Within r²SCAN+rVV10, Ba2TaSe2S2 (space group I4/mmm) is found to have an electronic density of states at the Fermi level N(EF) of 0.26 per eV per atom.
Within DFT (r2SCAN), Mg2Pd9As (space group P4/mmm) is found to have an optical dielectric constant (real part, 633 nm) of -6.7 and an imaginary relative permittivity (2nk) at 633 nm of 26.